Computed values

Formula, Symmetry, System, Theory, Remark, Result, observed
Mg2TiRh5B2, P4/mbm, -, r2SCAN meta-GGA, -, plasma energy 3.6 eV; root mean square Fermi speed 0.55 ×10⁶ m/s; states of both spins at Fermi level 0.21 per eV per atom; electron phonon coupling lambda 0.17; transport electron phonon coupling 0.16; phonon energy below which half of the transport coupling lies 20 meV, -
cubic double perovskite Ba₂MgWO₆, -, Pr_Ba defect, r2SCAN with HSE06 band edges, further charges may be stable, zero phonon line (hole capture at charge 0) 3.60 eV; relaxation energy (hole capture at charge 0) 0.95 eV; mean phonon energy (hole capture at charge 0) 75 meV; lower bound on the Huang Rhys factor (hole capture at charge 0) 12.7; classical barrier to nonradiative capture (hole capture at charge 0) 1.86 eV; emission peak if radiative (hole capture at charge 0) 2.65 eV, -
SrVTeO₆, "P3̄1c, #163", -, r2SCAN meta-GGA, -, energy above hull 22 meV/atom; cohesive energy 5.09 eV/atom; density 4.87 g/cm³; formation energy with spin-orbit coupling -2.219 eV/atom, -
monoclinic double perovskite Sr₂InNbO₆, -, holes, HSE06 + spin-orbit coupling, -, Seebeck coefficient at 900 K (doping 1e+18 per cm³) 879 μV/K; Seebeck coefficient at 900 K (doping 1e+19 per cm³) 681 μV/K; Seebeck coefficient at 900 K (doping 1e+20 per cm³) 483 μV/K; Seebeck coefficient at 900 K (doping 1e+21 per cm³) 286 μV/K, -
SrAsH, P21/m, -1.6% biaxial strain in the (010) plane, DFT (PBEsol), -, "energy relative to the unstrained cell 2.586 meV/atom; mean in-plane stress, positive in tension -1.196 GPa", -
MgSb, Pbca, 121Sb Mössbauer spectrum, r2SCAN+rVV10, -, isomer shift against InSb (Sb) 0.22 mm/s; quadrupole coupling (Sb) -18.14 mm/s; field gradient Vzz (Sb) 41.4 ×10²¹ V/m²; field gradient's asymmetry (Sb) 0.07, -
HfZrSe₂Te₂, "P3̄m1, #164", -, r2SCAN+D3(BJ), -, calculated band gap 0.00 eV, -
Sn₂SbTe, "R3̄m, #166", -, r2SCAN+rVV10, -, volume 29.7 Å³ per atom, -
InAs/AlSb on InAs(001), -, -, HSE06 + spin-orbit coupling, -, electron barrier from the first layer into the second 1.35 eV; hole barrier from the first layer into the second -0.231 eV; calculated first layer's gap 0.300 eV; calculated second layer's gap 1.42 eV, "the interface of AlSb with InAs: conduction band offset = 1.35 eV (in size); the interface of InAs with AlSb: valence band offset = 0.11 eV (AlSb's edge is the higher, 300 K)"
Sr₂P₄O₁₂·6H₂O, "P1̄, #2", electrons, r2SCAN + spin-orbit coupling, -, Seebeck coefficient at 600 K (doping 1e+18 per cm³) -498 μV/K; Seebeck coefficient at 600 K (doping 1e+19 per cm³) -302 μV/K; Seebeck coefficient at 600 K (doping 1e+20 per cm³) -127 μV/K, -
amorphous Zr2Al2O7, -, "interstitial Br, mean over sites", HSE06 hybrid DFT, this method failed its lab check; a learned potential made the glass, transition level above valence band (+1/0) 2.24 eV; transition level below conduction band (+1/0) 3.04 eV; transition level above valence band (0/-1) 1.60 eV; transition level below conduction band (0/-1) 3.67 eV; transition level above valence band (+1/-1) 1.92 eV; transition level below conduction band (+1/-1) 3.35 eV, -
RhBiP, "P2₁/c, #14", -, r2SCAN meta-GGA, -, "electrons per atom (filled shells, P 3p) 3.4; band centre from the Fermi level (filled shells, P 3p) -3.97 eV", -
ZnO, "P6₃/m, #176", -, r2SCAN meta-GGA, -, lowest optical phonon at the zone centre (negative if imaginary) 75.45 cm⁻¹; mean lattice thermal conductivity at 300 K 11.35 W/(m K); lattice thermal conductivity across the c axis at 300 K 8.461 W/(m K); lattice thermal conductivity along the c axis at 300 K 17.14 W/(m K); mean lattice thermal conductivity at 300 K with a single isotope of each element 11.71 W/(m K), "ZnO (P63mc): thermal conductivity = 54 W/(m K) (single crystal, along c, 300 K); ZnO (hexagonal, P63mc): thermal conductivity = 54 W/(m K) (300 K, mean over crystal axes); ZnO (wurtzite, P63mc): thermal conductivity = 60 W/(m K) (in the basal plane)"
ScZrRhSi2, C2/m, -, r2SCAN meta-GGA, -, mean ε2 of the transitions between bands from 800 to 2500 nm 28.5; mean absorption of a small sphere in water from 700 to 1350 nm 5.6 μm² per μm³; mean absorption of a small sphere in water from 400 to 700 nm 13.8 μm² per μm³, -
Sr2IrAgN, P4/mmm, -, r2SCAN meta-GGA, -, shear modulus 39.0 GPa; Young's modulus 99.6 GPa; Poisson ratio 0.28; density 7.28 g/cm³; hydrostatic bulk modulus 64.2 GPa; universal anisotropy index 2.7, -
MgHfSi₂O₇, "Imma, #74", -, r2SCAN meta-GGA, -, density 6.20 g/cm³; energy above competing phases 127 meV/atom; cohesive energy 6.54 eV/atom, -